Calculated properties

GdIrIn (space group P-62m) was studied in r²SCAN, where its mass per unit volume equals 11.92 g/cm3, its E_coh equals 5.28 eV atom⁻¹ and its electronic density of states at the Fermi level N(EF) equals 0.65 per eV per atom.
Tl2MnO3 (space group P2_1/m) was studied in r2SCAN+U, where its mass per unit volume equals 7.15 g/cm3 and its energy relative to competing phases equals 22 meV/atom.
Within r2SCAN+U+rVV10, NiInCl3 (space group Pm-3m) is found to have a mass per unit volume of 4.20 g/cm3 and an energy relative to competing phases of 153 meV/atom.
ReCoSi (space group Cmcm) was studied in r²SCAN, where its mass per unit volume equals 13.06 g/cm3, its energy relative to competing phases equals 42 meV/atom, its E_coh equals 5.92 eV atom⁻¹ and its electronic density of states at the Fermi level N(EF) equals 0.62 per eV per atom.